DFT results

formula	symmetry	theory	result
Ga3AlSbP3	Pm	r²SCAN	conventional cell volume 178.2 Å³; number of formula units Z 1
anatase-type tin(IV) oxide	-	LDA	conventional cell volume (Z = 4) 159.5 Å³